First-principles data

- Pt2Ge6Ir2S7 (space group Cmc21): r²SCAN cell volume V (Z = 4) 1212 Å³, volume per atom 17.82 Å³
- spinel MnV2O4: r²SCAN (remark: not the ground state) cell volume V 611.8 Å³, number of formula units Z 8
- Li2VNbO6 (space group P4/m): SevenNet-l3i5 (machine-learned potential) cell volume V (Z = 1) 108.9 Å³
- stannite Cu2HgSiTe4: MACE-MPA-0 (machine-learned potential) cell volume V (16 atoms) 465.9 Å³, volume per atom 29.12 Å³
- Sr2Ir3PdAs4 (space group No. 115): r²SCAN cell volume V (Z = 1) 191.2 Å³
- Co4SnSb12 (space group No. 204): PBE cell volume V 776.9 Å³, number of formula units Z 2, volume per atom 22.85 Å³
- SrRuZn (space group No. 187): HSE06 cell volume V (3 atoms) 67.82 Å³
- rutile-type IrO2: SevenNet-0 (machine-learned potential) cell volume V (Z = 2) 65.99 Å³, volume per atom 11.00 Å³